CdCu3O4 (Pm-3n) by DFT (PBEsol) → volume of the conventional unit cell (Z = 2) 169.0 Å³
Ti3V2C2N3 (R3m) by DFT-LDA → cell volume (hexagonal axes, 30 atoms) 268.2 Å³
Ga2AlP2As (I-4m2) by SCAN → conventional cell volume (Z = 2) 254.8 Å³
Sn2BiSbTe5 (R3m) by vdW-DF-cx → unit cell volume (hexagonal axes, 27 atoms) 885.9 Å³
CaHgO2 (R-3m) by r2SCAN meta-GGA → unit-cell volume (hexagonal axes, 12 atoms) 206.9 Å³
Pb2GeSSe2 (Immm) by MACE-MPA-0 (machine-learned potential) → unit cell volume 323.1 Å³, number of atoms in the cell 12
RuPt (P4/mmm) by DFT (PBEsol) → unit cell volume 28.24 Å³, number of formula units Z 1
GeSnO4 (Cmmm) by r2SCAN meta-GGA → cell volume V 128.7 Å³, number of formula units Z 2
ZnAlBiTe (R3m) by r2SCAN meta-GGA → conventional cell volume (hexagonal axes) 365.4 Å³, number of atoms in the cell 12
chalcopyrite silver aluminum disulfide by TM → volume of the unit cell 333.9 Å³, number of atoms in the cell 16
Nb3Ni2 (P6_3/mmc) by DFT (PBEsol) → unit cell volume (10 atoms) 161.3 Å³
Hf2GaC (R3m) by PET-OMat-S (machine-learned potential) → cell volume V (hexagonal axes, 12 atoms) 198.0 Å³
U3Fe2Si7 (Cmmm) by r2SCAN meta-GGA → conventional cell volume (Z = 2) 395.5 Å³, volume per atom 16.48 Å³
half-Heusler YPdBi (F-43m) by DFT (PBE) → volume of the conventional unit cell (Z = 4) 303.6 Å³
CsKH2O2 (P1) by SevenNet-0 (machine-learned potential) → conventional cell volume 104.6 Å³, number of atoms in the cell 6
stannite-type copper zinc tin selenide by WC → unit cell volume (Z = 2) 374.3 Å³, volume per atom 23.39 Å³
Al3B4N6As (R3m) by r2SCAN meta-GGA → conventional cell volume (hexagonal axes) 376.8 Å³, number of formula units Z 3
TaNbP2O10 (P4mm) by WC → conventional cell volume 166.5 Å³, number of formula units Z 1
Pb5C3Ge2 (R3m) by DFT (PBE) → cell volume (hexagonal axes) 718.8 Å³, number of atoms in the cell 30
Al2OTe2 (Imm2) by HSE06 hybrid DFT → volume of the conventional unit cell 290.6 Å³, number of formula units Z 2, volume per atom 29.06 Å³
RbKAuAs (P2_1/m) by DFT (PBEsol) → unit cell volume (Z = 2) 242.3 Å³
MoWCoNi4Cu (I4mm) by DFT (PBEsol) → conventional cell volume (Z = 4) 374.4 Å³
ZnAl4 (R-3m) by r2SCAN meta-GGA → volume of the conventional unit cell (hexagonal axes) 235.1 Å³, number of formula units Z 3, volume per atom 15.67 Å³
VCl2 (vanadium dichloride) (C2/m) by r2SCAN+rVV10 → unit-cell volume (6 atoms) 126.6 Å³
CaPdAlSi2 (I-4m2) by DFT (PBEsol) → conventional cell volume (Z = 2) 172.1 Å³
In3VO7 (R3m) by HSE06 hybrid DFT → cell volume V (hexagonal axes) 489.3 Å³, number of atoms in the cell 33
Cu2AlInSe4 (I-4) by DFT (PBE) → unit cell volume (16 atoms) 380.5 Å³
LiIr2Sn (Fm-3m) by DFT (PBEsol) → unit cell volume 231.1 Å³, number of formula units Z 4
PdCu5 (Cmmm) by r2SCAN meta-GGA → cell volume V (Z = 2) 144.8 Å³, volume per atom 12.07 Å³
Bi6Sb4SeS (C2/m) by r2SCAN+rVV10 → conventional cell volume 718.6 Å³, number of formula units Z 2
Nb4W2Ta3 (P-3m1) by PET-OMat-S (machine-learned potential) → unit cell volume 159.5 Å³, number of atoms in the cell 9, volume per atom 17.73 Å³
Ir3B2 (Fdd2) by r2SCAN meta-GGA → conventional cell volume (40 atoms) 475.2 Å³, volume per atom 11.88 Å³